Simulation summary

Task: estimate the DFT-r2SCAN result for Cd2V2O7 (C2/m).
Answer: unit cell volume (22 atoms) 309.3 Å³ and volume per atom 14.06 Å³

Task: estimate the DFT-PBEsol result for Mg4HgCdS4Se2 (Pm).
Answer: cell volume 293.9 Å³ and number of formula units Z 1

Task: estimate the DFT-r2SCAN result for Ru5Ta4Hf (P4/mmm).
Answer: volume of the unit cell 159.6 Å³ and number of formula units Z 1

Task: estimate the DFT-r2SCAN result for ZrPdCuAl (P-3m1).
Answer: cell volume V 129.9 Å³, number of formula units Z 2 and volume per atom 16.24 Å³

Task: estimate the DFT-r2SCAN result for As2S5 (diarsenic pentasulfide) (Fdd2).
Answer: volume of the conventional unit cell 1695 Å³ and number of atoms in the cell 56

Q: What does SevenNet-l3i5 (machine-learned potential) give for Pb4CdS4Te (I4/m)?
A: The cell volume V (Z = 2) is 550.7 Å³.

Q: What does r²SCAN+rVV10 give for K3La2YS6 (C2/m)?
A: The unit cell volume is 662.9 Å³, the number of formula units Z is 2 and the volume per atom is 27.62 Å³.

Q: What does PET-OMAD-S (machine-learned potential) give for Lu2PtPd (Fm-3m)?
A: The unit cell volume (16 atoms) is 310.6 Å³ and the volume per atom is 19.41 Å³.